First-principles data

crystal & symmetry & case & theory & γ [mJ/(mol K²)] & experiment \\
\hline
L10 CoPt & P4/mmm, no. 123 & - & PBEsol+DMFT & 43.60 & - \\
(110) Zr₂TaRh surface & P4/mmm, no. 123 & film 4.6 angstroms in thickness & PBEsol+DMFT & 13.164 & - \\
CrRhNi₂ & F222, no. 22 & (001) biaxial strain, ε = +1.2% & PBEsol+DMFT & 36.884 & - \\
CrRu2Ga & Fm-3m & on the lattice of CrMn2Ga & PBEsol+DMFT & 24.464 & - \\
NaLaNiCuAs₂ & P3m1, no. 156 & superlattice, 1/1 stacking & PBEsol+DMFT & 10.848 & - \\
Ti₅Ir₇ & P3̄m1, no. 164 & - & PBEsol+DMFT & 39.12 & - \\
Ti5Ru6As & - & (001) film, about 13 Å thick (on the ordered crystal's own axes) & PBEsol+DMFT & 18.90 & - \\
Sc₂TiCo₃ & P2/m, no. 10 & - & PBEsol+DMFT & 19.386 & - \\
PdAgC₂ & P6₃/mmc, no. 194 & - & PBEsol+DMFT & 4.880 & - \\
Rh & P63/mmc & +2% biaxial strain in the (0001) plane & PBEsol+DMFT & 4.368 & unstrained Rh (fcc, Fm-3m): Sommerfeld coefficient = 4.7 mJ/(mol K²) \\
Ta₅Co & Cmmm, no. 65 & - & PBEsol+DMFT & 19.986 & - \\
Pd₃InSn₂ & P6/mmm, no. 191 & - & PBEsol+DMFT & 3.060 & - \\
Cs2Fe4SbP3 & Amm2 & - & PBEsol+DMFT & 26.56 & - \\
TiTaSn & - & (001) film, about 7 Å thick, with Al for the outermost Sn & PBEsol+DMFT & 14.715 & - \\
ScNbV2P2 & I4mm & - & PBEsol+DMFT & 11.220 & - \\
(110) Hf₂PdCu surface & P4/mmm, no. 123 & film 6.9 angstroms in thickness & PBEsol+DMFT & 13.644 & - \\
Ni₄Ag & R3̄m, no. 166 & with the lattice vectors of Pd₄Ag & PBEsol+DMFT & 179.90 & - \\
NiBi₂O₆ & P4₂/mnm, no. 136 & - & PBEsol+DMFT & 53.532 & - \\
B2 RhIn & - & (110) biaxial strain, ε = -1.6% & PBEsol+DMFT & 3.712 & - \\
ZrNbFe2P2 & Pmn21 & - & PBEsol+DMFT & 9.516 & - \\
(001) Co₅Ni₂ surface & C2/m, no. 12 & film 5.4 angstroms in thickness & PBEsol+DMFT & 304.50 & - \\
Mn2N & P63/mmc & +2.4% biaxial strain in the (0001) plane & PBEsol+DMFT & 9.459 & - \\
Ir₇Co & I4/mmm, no. 139 & - & PBEsol+DMFT & 30.480 & - \\
Ni2Cu & P-3m1 & +0.75% biaxial strain in the (0001) plane & PBEsol+DMFT & 41.55 & - \\